Calculated properties

[DFT-r2SCAN] La3NiGa3Sn2 (space group P-62m): real permittivity ε′ at 633 nm = 0.54, optical dielectric constant (imaginary part, 633 nm) = 27
[DFT-r2SCAN] cubic rhodium zinc silicide (Rh2ZnSi) (space group #225): formation enthalpy = -0.69 eV/atom
[MGGAC] trigonal cesium sodium tungsten oxide (Cs3NaW2O8) (space group #164) (remark: doubtful): electron effective mass m* = 4.72 mₑ
[DFT-r2SCAN] tetragonal Y2MgPd9 intermetallic (space group #123): ⟨ε2^inter⟩ (800–2500 nm) = 20
[DFT-r2SCAN] monoclinic Y8PtCu2 intermetallic (space group #12): PDOS(EF) of yttrium 4d orbitals per eV per atom of Y = 0.80, PDOS(EF) of platinum 5d orbitals per eV per atom of Pt = 0.24, PDOS(EF) of copper 3d orbitals per eV per atom of Cu = 0.066
[r2SCAN+rVV10] NH4Y(C2O4)(SO4)·H2O (space group P21/c): EFG tensor eigenvalue Vzz for N = -0.73 ×10²¹ V/m², EFG asymmetry parameter η at the N site = 0.48, N quadrupolar coupling constant CQ (absolute value) = 0.361 MHz, highest N NQR frequency = 0.314 MHz, EFG tensor eigenvalue Vzz for Y = 3.64 ×10²¹ V/m², EFG asymmetry parameter η at the Y site = 0.73
[DFT-r2SCAN] cubic Cu6TlO8I (space group #225): interband contribution to ε2 at 0.5 eV = 17, interband contribution to ε2 at 0.75 eV = 5.5, interband contribution to ε2 at 1 eV = 4.9, interband contribution to ε2 at 1.25 eV = 4.9, interband contribution to ε2 at 1.5 eV = 7.6, interband contribution to ε2 at 2 eV = 7.7
[DFT-r2SCAN] hexagonal erbium copper germanide (ErCuGe) (space group #186): Ge 4p PDOS per atom integrated over occupied states = 3.4, Ge 4p-band center vs. EF (occupied states) = -3.06 eV